DFT results

Within LDA, Al1 Ge1 Mo6 (Pm-3, #200) is found to have a cell volume of 116.4 Å³ and a number of atoms in the cell of 8.
Within LDA, Cd1 Hg1 S1 Te1 (R3m, #160) is found to have a cell volume (hexagonal axes, 24 atoms) of 688.1 Å³.
Cd1 Se3 Te2 Zn4 (C2, #5) was studied in r2SCAN, where its cell volume equals 523.2 Å³ and its number of formula units Z equals 2.
Within r2SCAN, Ga2 La1 O6 Y1 (P31m, #157) is found to have a cell volume of 394.8 Å³, a number of formula units Z of 3 and a volume per atom of 13.16 Å³.
Within SevenNet-l3i5 (machine-learned potential), Al2 As2 In3 Sb3 (R3m, #160) is found to have a cell volume (hexagonal axes) of 928.1 Å³, a number of atoms in the cell of 30 and a volume per atom of 30.94 Å³.
W3BC2 (P-6m2) was studied in r2SCAN, where its cell volume equals 64.38 Å³, its number of atoms in the cell equals 6 and its volume per atom equals 10.73 Å³.
AlB5N6 (P-6m2) was studied in PET-OMat-S+D3(BJ) (machine-learned potential), where its cell volume equals 126.0 Å³, its number of formula units Z equals 1 and its volume per atom equals 10.50 Å³.
Within r2SCAN, Bi1 Na5 O5 (C2/m, #12) is found to have a cell volume (Z = 2) of 301.6 Å³.
Within PBEsol, Mn1 O4 Sr2 (I4/mmm, #139) is found to have a cell volume of 175.6 Å³, a number of formula units Z of 2 and a volume per atom of 12.54 Å³.
Within r2SCAN, CaBe2Ge2-type CeNi2As2 is found to have a cell volume (Z = 2) of 163.0 Å³.
As3 In6 P1 Sb2 (P3m1, #156) was studied in r2SCAN, where its cell volume equals 291.9 Å³ and its number of atoms in the cell equals 12.
Within r²SCAN+rVV10, CoSb2Se4 (C2/m) is found to have a cell volume of 702.0 Å³, a number of formula units Z of 4 and a volume per atom of 25.07 Å³.
Within r2SCAN, half-Heusler ScNiBi (F-43m, #216) is found to have a cell volume (12 atoms) of 239.4 Å³.
Within PBE+U, F6 Fe1 Y1 (P4_2/m, #84) is found to have a cell volume of 201.0 Å³ and a number of atoms in the cell of 16.
Within r2SCAN, PaNpCo2 (P2221) is found to have a cell volume of 263.4 Å³, a number of formula units Z of 4 and a volume per atom of 16.46 Å³.
Within HSE06, CsSrF3 (Pm-3m) is found to have a cell volume of 109.9 Å³ and a number of formula units Z of 1.
Cu1 Li2 S4 V1 (P222, #16) was studied in r2SCAN, where its cell volume (Z = 1) equals 181.3 Å³.
Ba4 O10 Ti3 (Cmce, #64) was studied in r2SCAN, where its cell volume equals 944.3 Å³, its number of atoms in the cell equals 68 and its volume per atom equals 13.89 Å³.
Au1 Pd1 Sn6 (R-3, #148) was studied in HSE06, where its cell volume (hexagonal axes, 24 atoms) equals 591.8 Å³.
Within MACE-MPA-0 (machine-learned potential), Be2 Cd3 Se5 (R3m, #160) is found to have a cell volume (hexagonal axes, Z = 3) of 736.3 Å³ and a volume per atom of 24.54 Å³.
Sc6GeS5 (C2/m) was studied in HSE06, where its cell volume (24 atoms) equals 433.6 Å³.
Within r²SCAN+rVV10, Sr2HgSe3 (Cc) is found to have a cell volume of 691.9 Å³ and a number of atoms in the cell of 24.
As4 Ni4 Sr3 (Immm, #71) was studied in r2SCAN, where its cell volume equals 426.6 Å³ and its number of formula units Z equals 2.
Ag2ZnI4 (silver tetraiodozincate) (I-4, #82) was studied in r²SCAN+rVV10, where its cell volume equals 480.5 Å³, its number of formula units Z equals 2 and its volume per atom equals 34.32 Å³.
Al1 As2 Ga2 In1 Sb2 (Amm2, #38) was studied in r²SCAN-L, where its cell volume (16 atoms) equals 437.4 Å³.
Within PET-OMAD-S (machine-learned potential), Mo1 Se9 W2 (Cmmm, #65) is found to have a cell volume (24 atoms) of 754.1 Å³ and a volume per atom of 31.42 Å³.
Within CAM-B3LYP, inverse perovskite Ca3SnO is found to have a cell volume (Z = 1) of 111.4 Å³ and a volume per atom of 22.29 Å³.
Within r²SCAN+rVV10, Be5 F12 Li1 N1 O2 (P1, #1) is found to have a cell volume (21 atoms) of 298.6 Å³.
CuHgSCl (Pmma) was studied in r²SCAN+D4, where its cell volume (16 atoms) equals 356.3 Å³ and its volume per atom equals 22.27 Å³.
Ag2 Br6 Os1 (R-3, #148) was studied in r2SCAN, where its cell volume (hexagonal axes, Z = 3) equals 762.8 Å³.
ZnAl2S4 (zinc thioaluminate) (R32, #155) was studied in r2SCAN, where its cell volume (hexagonal axes) equals 1711 Å³ and its number of formula units Z equals 9.
Within r²SCAN+rVV10, CuAlTe2 (I-42d) is found to have a cell volume of 432.3 Å³ and a number of atoms in the cell of 16.